Computed values

monoclinic Mg5ZnO6 [C2/m] by r²SCAN → unit cell volume 224.6 Å³, number of atoms in the cell 24
monoclinic Li2Ag2SeS [Pm] by DFT-LDA → unit cell volume 105.7 Å³, number of formula units Z 1
orthorhombic Pd2TeCl2 [Imm2] by optB86b-vdW → unit cell volume 224.6 Å³, number of formula units Z 2
LiTaF6 [R-3] by GGA-PBE → unit cell volume (hexagonal axes) 376.3 Å³, number of atoms in the cell 24
K4FeTe3 [P213] by r2SCAN+rVV10 → unit cell volume 1207 Å³, number of atoms in the cell 32
tetragonal Pd7SbAs2 [I4/mmm] by r²SCAN → unit cell volume (Z = 2) 331.2 Å³
W2MoVTe8 [P3m1] by rev-vdW-DF2 → unit cell volume (Z = 1) 303.8 Å³
monoclinic Fe2Pt3Pd2 [C2/m] by HSE → unit cell volume (Z = 2) 205.4 Å³
rhombohedral BaTiO3 [R3m] by SevenNet-0+D3(BJ) (machine-learned potential) → unit cell volume (hexagonal axes) 196.9 Å³, number of atoms in the cell 15
tetragonal NbMoN [P4/nmm] by vdW-DF3-opt2 → unit cell volume (Z = 2) 74.12 Å³
rhombohedral MgLaPdAg [R3m] by r²SCAN → unit cell volume (hexagonal axes, 12 atoms) 275.9 Å³, volume per atom 22.99 Å³
LiCa2NSe [P4/mmm] by r2SCAN+D3(BJ)-ATM → unit cell volume (5 atoms) 90.77 Å³
tetragonal NiS2 [P-4m2] by r²SCAN → unit cell volume (Z = 1) 56.70 Å³
Al2AsP [P4/mmm] by SevenNet-0 (machine-learned potential) → unit cell volume 70.07 Å³, number of formula units Z 1, volume per atom 17.52 Å³
SnGe8C3 [Pmm2] by HSEsol → unit cell volume 211.3 Å³, number of atoms in the cell 12, volume per atom 17.61 Å³
rock-salt TaC [Fm-3m] by DFT-LDA → unit cell volume (Z = 4) 86.23 Å³, volume per atom 10.78 Å³
tetragonal K2ZnSb4 [I-42d] by GGA-PBE → unit cell volume 988.4 Å³, number of formula units Z 4, volume per atom 35.30 Å³
monoclinic Cu3Ti2Nb2O12 [C2/m] by r²SCAN → unit cell volume 411.2 Å³, number of atoms in the cell 38
orthorhombic In2Ga2P3As [Fmm2] by DFT-LDA → unit cell volume (32 atoms) 724.6 Å³, volume per atom 22.64 Å³
cubic Co2NbSn by r²SCAN → unit cell volume (16 atoms) 233.8 Å³
tetragonal PbMgSSe [P4/mmm] by GGA-PBEsol → unit cell volume (4 atoms) 95.08 Å³
CaZrO3 [P4mm] by GGA-PBE → unit cell volume (Z = 1) 73.23 Å³
CsK2CeBr6 [P21/c] by r2SCAN+U → unit cell volume (20 atoms) 829.6 Å³
orthorhombic In4PBiSb2 [Amm2] by AM05 → unit cell volume (Z = 2) 540.0 Å³